First-principles data

When MnTl<sub>2</sub>Cl<sub>4</sub> (#11) is calculated with r2SCAN+U+rVV10, the Curie Weiss temperature is -4.8 K.
When HfO2 (P42/nmc) (+4.5% uniaxial strain along [001], other dimensions held) is calculated with HSE06+BSE, the binding energy of the lowest direct exciton is 0.422 eV and the refractive index at 589 nm with excitons is 2.233. Experimentally, unstrained HfO2 (phase not stated) has a refractive index of 1.95 (infrared).
We ran TASK on SnGeO<sub>3</sub> (#148) and found that its calculated excess of the least direct gap over the band gap in TASK is 0.48 eV.
When diaboleite (Pb<sub>2</sub>CuO<sub>4</sub>H<sub>4</sub>Cl<sub>2</sub>) is calculated with r2SCAN+rVV10, the rms displacement along one axis at 0 K (Pb) is 0.037 Å, the rms displacement along one axis at 0 K (Cu) is 0.045 Å, the rms displacement along one axis at 0 K (O) is 0.063 Å, the rms displacement along one axis at 0 K (H) is 0.141 Å and the rms displacement along one axis at 0 K (Cl) is 0.065 Å.